DFT results

We ran r²SCAN+rVV10 on tetragonal MgHf3S6 (I41/amd) and found that its ratio of the second-greatest to the greatest of the three principal plasma energies is 1, its share of sunlight that a flat surface absorbs is 71 %, its transmittance of daylight through a film 10 nm thick is 87 %, its plasmonic quality −ε1/ε2 at 633 nm is 0.00, its reflectance at 633 nm is 10 % and its contrast of the reflectance between polarisations at 633 nm is 5 points.
We ran r2SCAN meta-GGA on rhombohedral AuOCl (R-3) (calculated at 300 K) and found that its lattice thermal conductivity is 3.7 W/(m K), its isotopically pure lattice thermal conductivity is 3.7 W/(m K), its lattice thermal conductivity in 100 nm grains is 2.0 W/(m K), its lattice thermal diffusivity is 2.1 mm²/s, its isochoric heat capacity is 1.77 MJ/(m³ K) and its heat capacity weighted anharmonic linewidth percent of frequency is 1.1.
When Zr2WAu (Fm-3m) is calculated with EAM (force field), the lowest optical phonon at the zone centre (negative if imaginary) is 93.56 cm⁻¹.
When a S vacancy defect (v(S)) in tetragonal BaPt2S3 (P41212) (8b lattice site, (x, y, z) = (0.17, 0.26, 0.75), growth limit where this defect forms most easily) is calculated with r²SCAN with HSE06 band edges (remark: further charges may be stable), the formation energy with Fermi level at valence band top (charge +1) is 1.31 eV and the formation energy with Fermi level at valence band top (charge 0) is 1.67 eV.